DFT results

Crystal  Space group  Method  Remark  Energy relative to the Pnnm structure [meV/atom]
Pt2B  P63/mmc, no. 194  WC  doubtful: it includes the strain energy of another functional's geometry  57.92